Computed values

| formula | space group | system | method | surface electron affinity χ [eV] |
|---|---|---|---|---|
| VTe<sub>4</sub> | P4/mcc | (110) surface plane, Te termination above Te and V, from the bulk band edges | r2SCAN+rVV10 | 4.3 |